{"formula": "C17H15N7O", "sg": "P-1, triclinic", "xc": "r2SCAN+rVV10", "mean Bader charge (C) [e]": 0.36, "mean Bader charge (H) [e]": 0.15, "mean Bader charge (O) [e]": -1.24, "mean Bader charge (N) [e]": -1.01}
{"formula": "NbPt3Zn2", "sg": "P4/mmm", "xc": "r2SCAN meta-GGA", "mean Bader charge (Nb) [e]": 1.23, "mean Bader charge (Pt) [e]": -0.83, "mean Bader charge (Zn) [e]": 0.63}